Simulation summary

RPBE run on LuFeO3 [P63cm] (remark: other calculations of this phase find no net moment) finished: net moment per formula unit = 4.43 μB
DFT-r2SCAN run on LiTaN2 [I41/amd] finished: net moment per formula unit = 0.00 μB
DFT-r2SCAN run on VMnCoPt [P-1] (remark: doubtful; another spin order may be lower) finished: net moment per formula unit = 2.82 μB
DFT-r2SCAN run on Cu4OF6 [P1] finished: net moment per formula unit = 1.00 μB
DFT-r2SCAN run on V12FeSi3 [Pmmm] (remark: the magnetic order is undecided) finished: net moment per formula unit = 0.43 μB
r2SCAN+rVV10 run on Cs2Y2US6 [C2/m] finished: net moment per formula unit = 0.00 μB
DFT-r2SCAN run on RaAg2GeS4 [I222] finished: net moment per formula unit = 0.00 μB
LAK run on MnNi3 [Pm-3m] finished: net moment per formula unit = 5.51 μB
DFT-r2SCAN run on Np2Pt3Si4 [Cmcm] finished: net moment per formula unit = 0.06 μB
r2SCAN+U+rVV10 run on lepidocrocite (FeO(OH)) [Cmc21] finished: net moment per formula unit = 0.00 μB
DFT-r2SCAN run on GaZrO4 [P21/c] finished: net moment per formula unit = 0.00 μB
r2SCAN+rVV10 run on Ga3P4 [P1] finished: net moment per formula unit = 0.00 μB
r2SCAN+rVV10 run on Lu2Si2O7 [C2/m] finished: net moment per formula unit = 0.00 μB
DFT-HSE06 run on Fe5GaAl4 [P4/mmm] (remark: doubtful; other calculations of this phase find no net moment) finished: net moment per formula unit = 7.46 μB
r2SCAN+rVV10 run on PbTi2SnO6 [P1] finished: net moment per formula unit = 0.00 μB
HSE12s run on USb2 [Pnma] (remark: another spin order may be lower) finished: net moment per formula unit = 2.07 μB
r2SCAN+rVV10 run on NaCl-type ScBi finished: net moment per formula unit = 0.00 μB
mBEEF run on La2CrCoO6 [R-3] finished: net moment per formula unit = 6.46 μB
r2SCAN+SOC run on VSn2PtS8 [P-3m1] (remark: another spin order may be lower) finished: net moment per formula unit = 1.00 μB
DFT-r2SCAN run on Ti4VFe5 [P4/mmm] (remark: doubtful) finished: net moment per formula unit = 2.74 μB
TASK run on PuIn2 [Cmmm] (remark: not the ground state) finished: net moment per formula unit = 0.00 μB
r2SCAN+rVV10 run on Ba2Sr2AsPH2 [P21/m] finished: net moment per formula unit = 0.00 μB
DFT-r2SCAN run on WBC [Pnma] finished: net moment per formula unit = 0.00 μB
DFT-r2SCAN run on LiRu9 [P-3m1] finished: net moment per formula unit = 0.00 μB